At the PBEsol level, GaTl2AgF6 in P-3m1 shows a static permittivity of 17.6.